Simulation summary

Ni0.917Mg0.083Ta2O6 (P42/mnm), random alloy / r²SCAN+U / volume: 11.3 Å³ per atom
MgHg2Te3 (Cmc2_1) / r²SCAN+rVV10 / energy above hull: 18 meV/atom / cohesive energy: 2.23 eV/atom / density: 6.53 g/cm³ / formation energy with spin-orbit coupling: -0.440 eV/atom
CsRb2OsBr8 (P-1) / r²SCAN+rVV10 / nearest neighbours (Os–Br): 2.47 Å / nearest neighbours (Br–Br): 3.28 Å / nearest neighbours (Rb–Br): 3.36 Å / nearest neighbours (Cs–Br): 3.57 Å
Mo/CdS (10-10) Schottky contact / r²SCAN with HSE06 band edges (remark: this method failed a lab check: a barrier's change between two contacts on one III–V crystal; this method failed a lab check: a barrier's change between two nitrides or other such compounds on Si or Ge) / electron barrier: 0.0265 eV / hole barrier: 2.14 eV